* RbMn(PO4)2 [P-1, No. 2]: HSE06 calculated Eg 0.67 eV
* AgBSe2 [Pna21]: r2SCAN shifted to the HSE06 gap long-wavelength refractive index 2.74, ε∞ 7.52, index of refraction n for 589 nm light 2.95, static electronic birefringence 0.052, birefringence Δn at 589 nm 0.061, direct absorption edge (α = 1 μm⁻¹) 2.97 eV
* KNa2BiO4 [P2/c]: r2SCAN+rVV10 enthalpy of formation -1.52 eV atom⁻¹
* OsBrCl6 [C2/c, No. 15]: r2SCAN+rVV10 shifted to the HSE06 gap RI at 589 nm (along b) 2.44, index of refraction at 589 nm for light polarized 36° from the c-axis 2.69, index of refraction at 589 nm along a principal axis tilted 46° from a 3.55